Computed values

| Formula | Symmetry | Functional | Result |
|---|---|---|---|
| orthorhombic SrNbO3 | - | r2SCAN | single-axis rms displacement u_rms (Sr, 0 K) 0.044 angstrom; single-axis rms displacement u_rms (Nb, 0 K) 0.030 angstrom; single-axis rms displacement u_rms (O, 0 K) 0.058 angstrom |
| orthorhombic ZnRhF7 | Imma | r2SCAN | single-axis rms displacement u_rms (Zn, 0 K) 0.046 angstrom; single-axis rms displacement u_rms (Rh, 0 K) 0.041 angstrom; single-axis rms displacement u_rms (F, 0 K) 0.072 angstrom |
| CeB2O4Cl | P-1 | r2SCAN+U | single-axis rms displacement u_rms (Ce, 0 K) 0.034 angstrom; single-axis rms displacement u_rms (B, 0 K) 0.054 angstrom; single-axis rms displacement u_rms (O, 0 K) 0.059 angstrom; single-axis rms displacement u_rms (Cl, 0 K) 0.060 angstrom |
| tetragonal YRu2Ge2 | I4/mmm | r2SCAN | single-axis rms displacement u_rms (Y, 0 K) 0.043 angstrom; single-axis rms displacement u_rms (Ru, 0 K) 0.033 angstrom; single-axis rms displacement u_rms (Ge, 0 K) 0.037 angstrom |
| γ-Bi2MoO6 | - | r2SCAN | single-axis rms displacement u_rms (Bi, 0 K) 0.032 angstrom; single-axis rms displacement u_rms (Mo, 0 K) 0.033 angstrom; single-axis rms displacement u_rms (O, 0 K) 0.061 angstrom |
| rhombohedral NaVSe2 | R-3m | r2SCAN | single-axis rms displacement u_rms (Na, 0 K) 0.071 angstrom; single-axis rms displacement u_rms (V, 0 K) 0.048 angstrom; single-axis rms displacement u_rms (Se, 0 K) 0.043 angstrom |
| cubic FeSi64 | P-43m | r2SCAN | single-axis rms displacement u_rms (Fe, 0 K) 0.047 angstrom; single-axis rms displacement u_rms (Si, 0 K) 0.048 angstrom |
| cubic Rb2NiCl6 | Fm-3m | r2SCAN+U+rVV10 | single-axis rms displacement u_rms (Rb, 0 K) 0.054 angstrom; single-axis rms displacement u_rms (Ni, 0 K) 0.043 angstrom; single-axis rms displacement u_rms (Cl, 0 K) 0.061 angstrom |
| Li6Zr2O7 | C2/c | r2SCAN | single-axis rms displacement u_rms (Li, 0 K) 0.085 angstrom; single-axis rms displacement u_rms (Zr, 0 K) 0.033 angstrom; single-axis rms displacement u_rms (O, 0 K) 0.060 angstrom |
| monoclinic AlWO4 | C2/m | r2SCAN+U | single-axis rms displacement u_rms (Al, 0 K) 0.042 angstrom; single-axis rms displacement u_rms (W, 0 K) 0.024 angstrom; single-axis rms displacement u_rms (O, 0 K) 0.049 angstrom |
| Ca5Si2N6 | C2/m | r2SCAN | single-axis rms displacement u_rms (Ca, 0 K) 0.050 angstrom; single-axis rms displacement u_rms (Si, 0 K) 0.042 angstrom; single-axis rms displacement u_rms (N, 0 K) 0.057 angstrom |
| MnTe6O13 | R-3 | r2SCAN+U | single-axis rms displacement u_rms (Mn, 0 K) 0.044 angstrom; single-axis rms displacement u_rms (Te, 0 K) 0.036 angstrom; single-axis rms displacement u_rms (O, 0 K) 0.063 angstrom |
| NaLi3Si6 | Pnma | r2SCAN | single-axis rms displacement u_rms (Na, 0 K) 0.075 angstrom; single-axis rms displacement u_rms (Li, 0 K) 0.098 angstrom; single-axis rms displacement u_rms (Si, 0 K) 0.052 angstrom |
| scheelite-type SrWO4 | - | r2SCAN | single-axis rms displacement u_rms (Sr, 0 K) 0.040 angstrom; single-axis rms displacement u_rms (W, 0 K) 0.031 angstrom; single-axis rms displacement u_rms (O, 0 K) 0.061 angstrom |
| TlFeSe2 | C2/m | r2SCAN+rVV10 | single-axis rms displacement u_rms (Tl, 0 K) 0.052 angstrom; single-axis rms displacement u_rms (Fe, 0 K) 0.047 angstrom; single-axis rms displacement u_rms (Se, 0 K) 0.050 angstrom |
| Co2TiGa | Fm-3m | r2SCAN | single-axis rms displacement u_rms (Co, 0 K) 0.039 angstrom; single-axis rms displacement u_rms (Ti, 0 K) 0.038 angstrom; single-axis rms displacement u_rms (Ga, 0 K) 0.037 angstrom |
| hexagonal FeNi3 | P63/mmc | r2SCAN | single-axis rms displacement u_rms (Fe, 0 K) 0.040 angstrom; single-axis rms displacement u_rms (Ni, 0 K) 0.039 angstrom |
| rhombohedral SrCu2Ga | R-3m | r2SCAN | single-axis rms displacement u_rms (Sr, 0 K) 0.048 angstrom; single-axis rms displacement u_rms (Cu, 0 K) 0.046 angstrom; single-axis rms displacement u_rms (Ga, 0 K) 0.048 angstrom |
| tetragonal Ba10MnRu4O20 | I4/mmm | r2SCAN+U | single-axis rms displacement u_rms (Ba, 0 K) 0.035 angstrom; single-axis rms displacement u_rms (Mn, 0 K) 0.036 angstrom; single-axis rms displacement u_rms (Ru, 0 K) 0.030 angstrom; single-axis rms displacement u_rms (O, 0 K) 0.060 angstrom |
| BaSrAgSb | F-43m | r2SCAN+rVV10 | single-axis rms displacement u_rms (Ba, 0 K) 0.042 angstrom; single-axis rms displacement u_rms (Sr, 0 K) 0.049 angstrom; single-axis rms displacement u_rms (Ag, 0 K) 0.057 angstrom; single-axis rms displacement u_rms (Sb, 0 K) 0.043 angstrom |
| Ti2B3 | Cmcm | r2SCAN | single-axis rms displacement u_rms (Ti, 0 K) 0.035 angstrom; single-axis rms displacement u_rms (B, 0 K) 0.052 angstrom |
| tetragonal FeGa2S4 | I-42m | r2SCAN | single-axis rms displacement u_rms (Fe, 0 K) 0.048 angstrom; single-axis rms displacement u_rms (Ga, 0 K) 0.043 angstrom; single-axis rms displacement u_rms (S, 0 K) 0.051 angstrom |
| monoclinic CeB4O6(OH)2Cl | Cc | r2SCAN+U | single-axis rms displacement u_rms (Ce, 0 K) 0.034 angstrom; single-axis rms displacement u_rms (H, 0 K) 0.145 angstrom; single-axis rms displacement u_rms (B, 0 K) 0.052 angstrom; single-axis rms displacement u_rms (O, 0 K) 0.056 angstrom; single-axis rms displacement u_rms (Cl, 0 K) 0.057 angstrom |
| cubic Na2MoO3(SeO3) | P213 | r2SCAN | single-axis rms displacement u_rms (Na, 0 K) 0.070 angstrom; single-axis rms displacement u_rms (Mo, 0 K) 0.037 angstrom; single-axis rms displacement u_rms (Se, 0 K) 0.039 angstrom; single-axis rms displacement u_rms (O, 0 K) 0.064 angstrom |